Crystal & Space group & Case & Theory & Remark & Result & experimental value \\
\hline
hexagonal rubidium mercury arsenide (RbHgAs) & #194 & - & r2SCAN+rVV10 & - & relative total energy ΔE of the half-Heusler structure 374 meV per atom & - \\
tetragonal mercury cadmium zinc telluride (Hg₂Cd₂ZnTe₅) & #119 & - & r²SCAN & - & E_f -0.4 eV per atom & - \\
cubic YAgAuZn intermetallic & #216 & - & r²SCAN & - & E_f -0.5 eV per atom & - \\
orthorhombic La₂Pt₂Al intermetallic & #71 & - & HSE06 & - & lowest zone-center optical phonon frequency (negative if imaginary) 79.92 cm^-1 & - \\
CoZr2S4 & Cm & (40-1) surface, ending in 2 S over 2 Zr, from the bulk band edges & r²SCAN & - & surface electron affinity 4.8 eV & - \\
beta-Lu₂Si₂O₇ & - & - & HSE06+BSE & doubtful & Eb (lowest direct exciton) 0.994 eV; lowest dipole-allowed exciton energy 5.529 eV; BSE refractive index at 589 nm 1.782 & Lu2Si2O7 (C2/m): refractive index = 1.74 (Ce-doped) \\
tetragonal Sr₅OSe₄ & #139 & at 1 GPa & r²SCAN & - & lowest zone-center optical phonon frequency (negative if imaginary) -133.8 cm^-1 & - \\
SrBiS2F & P4/nmm & F on S's site, site 2c at 0.25 0.25 0.81, in the growth that favours it most & r2SCAN+rVV10 with HSE06 band edges & further charges may be stable; By its imaginary polar vibration the perfect crystal would distort at 0 K, and these numbers are for the undistorted form & defect formation energy of the +1 charge state for EF at the valence band edge -0.34 eV; defect formation energy of the 0 charge state for EF at the valence band edge 0.88 eV & - \\
trigonal CaScPt₂Zn₂ intermetallic & #164 & - & r²SCAN & - & perceptual lightness L* 81; CIELAB a* (+ red, − green) 3; CIE b* 10; C* value in CIELAB color space 11 & - \\
ScNaSi₂O₆ pyroxene & - & - & r²SCAN & - & static k value 8 & - \\
triclinic Mg₃Co₉Si₁₆O₃₉CNF₉ & #1 & - & r2SCAN+U & - & modulus of rigidity 18 GPa; Young modulus 47 GPa & - \\
TaVTi2Se8 & P-1 & - & SCAN+rVV10 & doubtful: it includes the strain energy of another functional's geometry & E_f -1.0 eV per atom & - \\
molybdenite (MoS₂) & #194 & H interstitial neighboring a substitutional Re impurity at the Mo site (Hᵢ–Re_Mo) & HSE06 & the donor level of Re_Mo is probably too deep & E_bind for Fermi energy at the valence band edge (energy released on pairing) -0.51 eV; E_bind for Fermi energy at mid-gap (energy released on pairing) 0.25 eV; E_bind for neutral pair from neutral constituents (energy released on pairing) 0.77 eV & - \\
hexagonal hafnium iron silicide (Hf₂Fe₃Si) & #194 & - & r²SCAN & - & total magnetic moment per atom 0.7 Bohr magnetons per atom & - \\
tetragonal iron palladium bromide (FePdBr₄) & #82 & - & r2SCAN+U+rVV10 & - & ab-plane effective electron mass 1.7 m₀; electron effective mass along [001] 9.4 m₀ & - \\
C10H16CdN2O4S4 & P-1 & - & r2SCAN+SOC & - & VB spin splitting 0.00 meV; valence-band linear Rashba/Dresselhaus spin-splitting coefficient 0.00 eV Å; energy separation of the spin-split conduction bands 0.00 meV; coefficient α of the linear-in-k spin splitting in the conduction band 0.00 eV Å & - \\
HfSbS4 & C2/m & - & r2SCAN+rVV10 & has imaginary modes & largest imaginary phonon frequency -86 cm^-1; upper limit of the phonon spectrum 333 cm^-1 & - \\
tetragonal LaMgCu₂Al intermetallic & #119 & - & r²SCAN & - & magnitude of the Mg quadrupole coupling constant 0.345 MHz; maximum magnesium nuclear quadrupole resonance (NQR) frequency 0.103 MHz; EFG Vzz (Cu) 3.12 ×10²¹ V/m²; quadrupole asymmetry parameter for copper 0.43; magnitude of the Cu quadrupole coupling constant 16.6 MHz; maximum copper nuclear quadrupole resonance (NQR) frequency 8.55 MHz & - \\
rhombohedral calcium cobalt silicide (CaCoSi₂) & #166 & - & r²SCAN & - & Curie transition temperature 356 K; magnetic ordering temperature in the mean-field approximation 454 K; asymptotic Curie temperature 454 K; spin wave (SW) bandwidth WSW 384 meV & - \\
monoclinic Ba₄IrAg₃ intermetallic & #6 & - & r²SCAN & - & maximum ρλ over the transport axes 30.1 ×10⁻¹⁶ Ω m² & - \\
Rb2LiIrO6 & Fm-3m & - & SCAN0 & - & calculated smallest valence-to-conduction band gap at the same k-point 1.933 eV; median of the optical transition energies 3.571 eV & - \\
tetragonal HgPb₄SeTe₄ & #139 & - & SevenNet-l3i5 (machine-learned potential) & - & bulk modulus B0 29 GPa & - \\
tetragonal LaZn₄ intermetallic & #139 & in the unit cell of LaAu₄ & HSE12 & - & calculated band gap 0.0 eV & - \\
trigonal ThPo₂ & #164 & - & r2SCAN+rVV10 & - & E_vac − E_CBM (monolayer) 4.04 eV; layer thickness d (between outermost atomic centres) 3.72 Å; strain ε of the layer when freed from the bulk 0.3 %; bulk layer spacing d 7.04 Å; shortest interlayer contact 4.21 Å & - \\